Calculated properties

Formula	Space group	Case	Method	Cell volume per atom [Å3/atom]
ordered Cd0.5Zn0.5Se	P3m1	-	SevenNet-0 (machine-learned potential)	26.7
TmHfF7	P21	-	DFT-r2SCAN	14.8
Cu2CdSiS2Se2	C2	-	DFT-PBEsol	20.2
AlBNP	Pmm2	under biaxial strain of -3% in the (010) plane	DFT (LDA)	10.6
TeSe2	P-3m1	-	r2SCAN+rVV10	27.4
C14H16MnN2O6	P21/c	-	r2SCAN+rVV10	9.2
Ag6Te2Se	C2/c	-	r2SCAN+rVV10	22.4
CaCu3Mn2Ru2O12	C2/m	-	DFT-r2SCAN	9.8